Simulation summary

Compound	Symmetry	Theory	Binding energy of a hydrogen-like donor [meV]	Orbital radius of a hydrogen-like donor [Å]	Static permittivity that screens a point charge
α-LiGaO₂	R3̄m	DFT (r2SCAN)	34.8	13.4	15.3